First-principles data

Compound  Space group  Case  Functional  Remark  Result  measured
MgRuRhSn  F-43m  -  DFT (r2SCAN)  -  mean net atomic charge of Mg from Bader analysis 1.61 e; mean net atomic charge of Ru from Bader analysis -0.98 e; mean net atomic charge of Rh from Bader analysis -1.10 e; mean net atomic charge of Sn from Bader analysis 0.48 e  -
CaIn2SnBi2  Pmc21  -  hybrid DFT (HSE06)  -  computed band-gap energy 0.0 eV  -
Bi2O7Ru2  Fd-3m  -  DFT (r2SCAN)  -  E_form -1.2 eV atom⁻¹  -
HfPd8  I4/mmm  -  DFT (r2SCAN)  -  bulk modulus B 186 GPa  -
HfTe  I41md  strained +6.75% in shear between [110] and [001]  DFT-PBEsol  -  computed band-gap energy 0.0 eV  -
Na2InVCl6  P1  -  r2SCAN+U+rVV10  -  convex hull distance ΔE_hull 110 meV per atom; volumetric mass density 2.79 g/cc  -
BaMnRbS4  P21/m  -  r2SCAN+rVV10  -  magnetic moment 0.3 μ_B/atom  -
GeMgP2  I-42d  ε = +2.4% along [001], all other strain components zero  DFT (r2SCAN)  -  computed direct band gap 1.896 eV  unstrained GeMgP2 (sphalerite, F-43m): band gap 2.0 eV
IrRh2V3  Cmmm  -  DFT (r2SCAN)  -  elastic stiffness constant C44 130 GPa; elastic stiffness constant C55 132 GPa; elastic stiffness constant C66 182 GPa  -
CoKS3Ti  P21/m  -  DFT (r2SCAN)  -  absolute value of the nuclear quadrupole coupling constant of cobalt 23.4 MHz; frequency of the uppermost Co NQR line 4.81 MHz; principal EFG component Vzz at the Ti site -1.90 ×10²¹ V/m²; EFG asymmetry parameter η at the Ti site 0.22; absolute value of the nuclear quadrupole coupling constant of titanium 11.3 MHz; frequency of the uppermost Ti NQR line 2.42 MHz  -
H4NNaS  R-3m  -  r2SCAN+rVV10  -  mean net atomic charge of Na from Bader analysis 0.85 e; mean net atomic charge of N from Bader analysis -1.25 e; mean net atomic charge of H from Bader analysis 0.46 e; mean net atomic charge of S from Bader analysis -1.44 e  -
Al0.5La0.5O1.09N0.27/4H-SiC interface  -  -  DFT (r2SCAN)  a learned potential made the glass  dielectric layer mass density 4.87 g/cc; high-frequency dielectric constant of the insulator 3.90  -